DFT results

r²SCAN with spin–orbit coupling gives electron transport in magnesium indium fluoride (MgInF$_3$) (C2/m) a thermopower S with 1e+18 carriers/cm³ at 900 K of -728 uV/K, a thermopower S with 1e+19 carriers/cm³ at 900 K of -530 uV/K, a thermopower S with 1e+20 carriers/cm³ at 900 K of -333 uV/K and a thermopower S with 1e+21 carriers/cm³ at 900 K of -146 uV/K.

r²SCAN with spin–orbit coupling gives electron transport in HfSnP$_2$O$_8$ (C2/m) a thermopower S with 1e+18 carriers/cm³ at 900 K of -799 uV/K, a thermopower S with 1e+19 carriers/cm³ at 900 K of -600 uV/K, a thermopower S with 1e+20 carriers/cm³ at 900 K of -401 uV/K and a thermopower S with 1e+21 carriers/cm³ at 900 K of -199 uV/K.

HSE06 with spin–orbit coupling gives p-type carriers in Tl$_3$BSe$_3$ (P2$_1$/m) a thermopower S with 1e+18 carriers/cm³ at 900 K of 588 uV/K, a thermopower S with 1e+19 carriers/cm³ at 900 K of 409 uV/K, a thermopower S with 1e+20 carriers/cm³ at 900 K of 219 uV/K and a thermopower S with 1e+21 carriers/cm³ at 900 K of 81 uV/K.

HSE06 with spin–orbit coupling predicts that electrons in ZnGaAlTeSe3 (P1) has a thermopower S with 1e+18 carriers/cm³ at 900 K of -567 uV/K, a thermopower S with 1e+19 carriers/cm³ at 900 K of -376 uV/K, a thermopower S with 1e+20 carriers/cm³ at 900 K of -217 uV/K and a thermopower S with 1e+21 carriers/cm³ at 900 K of -108 uV/K.

r²SCAN with spin–orbit coupling gives electron transport in Ruddlesden-Popper Ti$_2$Ca$_3$O$_7$ a thermopower S with 1e+18 carriers/cm³ at 900 K of -690 uV/K, a thermopower S with 1e+19 carriers/cm³ at 900 K of -492 uV/K, a thermopower S with 1e+20 carriers/cm³ at 900 K of -294 uV/K and a thermopower S with 1e+21 carriers/cm³ at 900 K of -108 uV/K.

r²SCAN with spin–orbit coupling gives electron transport in yttrium aluminum garnet (YAG) a thermopower S with 1e+18 carriers/cm³ at 900 K of -646 uV/K, a thermopower S with 1e+19 carriers/cm³ at 900 K of -448 uV/K, a thermopower S with 1e+20 carriers/cm³ at 900 K of -253 uV/K and a thermopower S with 1e+21 carriers/cm³ at 900 K of -73 uV/K.

HSE06 with spin–orbit coupling predicts that p-type carriers in barium scandium fluoride (BaSc$_2$F$_8$) (C2/m) (remark: The holes are so heavy that they may hop rather than move in bands, which the calculation assumes) has a thermopower S with 1e+18 carriers/cm³ at 900 K of 848 uV/K, a thermopower S with 1e+19 carriers/cm³ at 900 K of 650 uV/K, a thermopower S with 1e+20 carriers/cm³ at 900 K of 452 uV/K and a thermopower S with 1e+21 carriers/cm³ at 900 K of 250 uV/K.

r²SCAN with spin–orbit coupling gives p-type carriers in CuCaSF (P4/nmm) a thermopower S with 1e+18 carriers/cm³ at 900 K of 768 uV/K, a thermopower S with 1e+19 carriers/cm³ at 900 K of 570 uV/K, a thermopower S with 1e+20 carriers/cm³ at 900 K of 372 uV/K and a thermopower S with 1e+21 carriers/cm³ at 900 K of 175 uV/K.

r²SCAN with spin–orbit coupling gives electron transport in Ba-Ca-Mg-Bi compound BaCaMgBi$_2$ (Cmc2$_1$) (remark: The undoped crystal's own electrons and holes change the coefficient by 10 μV/K or more up to 10¹⁸ per cm³ at 300 K, up to 10¹⁹ at 600 K and up to 10²⁰ at 900 K, and the second set's often at heavier doping and lower temperature too. Those values hang on the gap, and on giving electrons and holes the same relaxation time. r2SCAN usually makes a gap too narrow. HSE06 gives these bands a gap of 0.11 eV) a thermopower S with 1e+19 carriers/cm³ at 900 K of -70 uV/K, a thermopower S with 1e+20 carriers/cm³ at 900 K of -150 uV/K and a thermopower S with 1e+21 carriers/cm³ at 900 K of -74 uV/K.

r²SCAN with spin–orbit coupling gives electron transport in silver hexafluorotantalate (P4$_2$/mcm) (remark: The electrons are so heavy that they may hop rather than move in bands, which the calculation assumes) a thermopower S with 1e+18 carriers/cm³ at 900 K of -842 uV/K, a thermopower S with 1e+19 carriers/cm³ at 900 K of -643 uV/K, a thermopower S with 1e+20 carriers/cm³ at 900 K of -445 uV/K and a thermopower S with 1e+21 carriers/cm³ at 900 K of -248 uV/K.

HSE06 with spin–orbit coupling predicts that p-type carriers in CdCu$_2$GeTe$_2$S$_2$ (C2) has a thermopower S with 1e+18 carriers/cm³ at 900 K of 636 uV/K, a thermopower S with 1e+19 carriers/cm³ at 900 K of 463 uV/K, a thermopower S with 1e+20 carriers/cm³ at 900 K of 280 uV/K and a thermopower S with 1e+21 carriers/cm³ at 900 K of 138 uV/K.

r²SCAN with spin–orbit coupling predicts that electron transport in Th3P4-type Th$_3$Sb$_4$ (remark: The undoped crystal's own electrons and holes change the coefficient by 10 μV/K or more up to 10¹⁹ per cm³ at 300 K, up to 10²⁰ at 600 K and up to 10²⁰ at 900 K, and the second set's often at heavier doping and lower temperature too. Those values, of which some even have their sign reversed, hang on the gap, and on giving electrons and holes the same relaxation time. r2SCAN usually makes a gap too narrow. HSE06 gives these bands a gap of 0.07 eV) has a thermopower S with 1e+18 carriers/cm³ at 900 K of 3 uV/K, a thermopower S with 1e+19 carriers/cm³ at 900 K of -9 uV/K, a thermopower S with 1e+20 carriers/cm³ at 900 K of -92 uV/K and a thermopower S with 1e+21 carriers/cm³ at 900 K of -104 uV/K.

HSE06 with spin–orbit coupling gives electrons in C6H12Cl2GeSe2 (Cmc21) a thermopower S with 1e+18 carriers/cm³ at 900 K of -736 uV/K, a thermopower S with 1e+19 carriers/cm³ at 900 K of -537 uV/K, a thermopower S with 1e+20 carriers/cm³ at 900 K of -340 uV/K and a thermopower S with 1e+21 carriers/cm³ at 900 K of -147 uV/K.

HSE06 with spin–orbit coupling gives p-type carriers in TiNa$_2$OS$_2$ (P2$_1$/c) a thermopower S with 1e+18 carriers/cm³ at 900 K of 819 uV/K, a thermopower S with 1e+19 carriers/cm³ at 900 K of 621 uV/K, a thermopower S with 1e+20 carriers/cm³ at 900 K of 423 uV/K and a thermopower S with 1e+21 carriers/cm³ at 900 K of 227 uV/K.

HSE06 with spin–orbit coupling predicts that electron transport in hafnium sulfate (Pnma) has a thermopower S with 1e+18 carriers/cm³ at 900 K of -751 uV/K, a thermopower S with 1e+19 carriers/cm³ at 900 K of -553 uV/K, a thermopower S with 1e+20 carriers/cm³ at 900 K of -354 uV/K and a thermopower S with 1e+21 carriers/cm³ at 900 K of -159 uV/K.

r²SCAN with spin–orbit coupling predicts that electron transport in calcium cadmium phosphide (CaCd$_2$P$_2$) (P-3m1) has a thermopower S with 1e+18 carriers/cm³ at 900 K of -622 uV/K, a thermopower S with 1e+19 carriers/cm³ at 900 K of -428 uV/K, a thermopower S with 1e+20 carriers/cm³ at 900 K of -257 uV/K and a thermopower S with 1e+21 carriers/cm³ at 900 K of -122 uV/K.

r²SCAN with spin–orbit coupling gives p-type carriers in yttrium disilicate (Pnma) a thermopower S with 1e+18 carriers/cm³ at 900 K of 781 uV/K, a thermopower S with 1e+19 carriers/cm³ at 900 K of 583 uV/K, a thermopower S with 1e+20 carriers/cm³ at 900 K of 384 uV/K and a thermopower S with 1e+21 carriers/cm³ at 900 K of 184 uV/K.

HSE06 with spin–orbit coupling gives p-type carriers in Sr$_2$LiSiO$_4$F (P2$_1$/m) a thermopower S with 1e+18 carriers/cm³ at 900 K of 807 uV/K, a thermopower S with 1e+19 carriers/cm³ at 900 K of 609 uV/K, a thermopower S with 1e+20 carriers/cm³ at 900 K of 411 uV/K and a thermopower S with 1e+21 carriers/cm³ at 900 K of 219 uV/K.

HSE06 with spin–orbit coupling gives p-type carriers in strontium tin tantalum oxide (SrSnTa$_2$O$_7$) (I-4m2) a thermopower S with 1e+18 carriers/cm³ at 900 K of 631 uV/K, a thermopower S with 1e+19 carriers/cm³ at 900 K of 436 uV/K, a thermopower S with 1e+20 carriers/cm³ at 900 K of 238 uV/K and a thermopower S with 1e+21 carriers/cm³ at 900 K of 60 uV/K.

r²SCAN with spin–orbit coupling gives electron transport in Dion–Jacobson layered perovskite Nb$_2$LaCsO$_7$ a thermopower S with 1e+18 carriers/cm³ at 900 K of -632 uV/K, a thermopower S with 1e+19 carriers/cm³ at 900 K of -434 uV/K, a thermopower S with 1e+20 carriers/cm³ at 900 K of -237 uV/K and a thermopower S with 1e+21 carriers/cm³ at 900 K of -62 uV/K.

r²SCAN with spin–orbit coupling predicts that p-type carriers in silver bismuth indium sulfide (AgBi$_2$InS$_5$) (Cmc2$_1$) (remark: The undoped crystal's own electrons and holes change the coefficient by 10 μV/K or more up to 10¹⁸ per cm³ at 900 K, and the second set's often at heavier doping and lower temperature too. Those values hang on the gap, and on giving electrons and holes the same relaxation time. r2SCAN usually makes a gap too narrow. HSE06 gives these bands a gap of 1.51 eV) has a thermopower S with 1e+18 carriers/cm³ at 900 K of 407 uV/K, a thermopower S with 1e+19 carriers/cm³ at 900 K of 490 uV/K, a thermopower S with 1e+20 carriers/cm³ at 900 K of 297 uV/K and a thermopower S with 1e+21 carriers/cm³ at 900 K of 105 uV/K.

HSE06 with spin–orbit coupling predicts that electron transport in bismuth molybdenum oxide (Bi$_6$MoO$_{12}$) (R-3) has a thermopower S with 1e+18 carriers/cm³ at 900 K of -739 uV/K, a thermopower S with 1e+19 carriers/cm³ at 900 K of -541 uV/K, a thermopower S with 1e+20 carriers/cm³ at 900 K of -346 uV/K and a thermopower S with 1e+21 carriers/cm³ at 900 K of -164 uV/K.

r²SCAN with spin–orbit coupling predicts that p-type carriers in CdBaSbF (P4/nmm) (remark: The undoped crystal's own electrons and holes change the coefficient by 10 μV/K or more up to 10¹⁹ per cm³ at 600 K and up to 10¹⁹ at 900 K, and the second set's often at heavier doping and lower temperature too. Those values, of which some even have their sign reversed, hang on the gap, and on giving electrons and holes the same relaxation time. r2SCAN usually makes a gap too narrow. HSE06 gives these bands a gap of 0.65 eV) has a thermopower S with 1e+18 carriers/cm³ at 900 K of -99 uV/K, a thermopower S with 1e+19 carriers/cm³ at 900 K of 129 uV/K, a thermopower S with 1e+20 carriers/cm³ at 900 K of 215 uV/K and a thermopower S with 1e+21 carriers/cm³ at 900 K of 94 uV/K.

HSE06 with spin–orbit coupling gives electrons in the conduction band of C3H8CaNO7P (#4) a thermopower S with 1e+18 carriers/cm³ at 900 K of -748 uV/K, a thermopower S with 1e+19 carriers/cm³ at 900 K of -550 uV/K, a thermopower S with 1e+20 carriers/cm³ at 900 K of -351 uV/K and a thermopower S with 1e+21 carriers/cm³ at 900 K of -152 uV/K.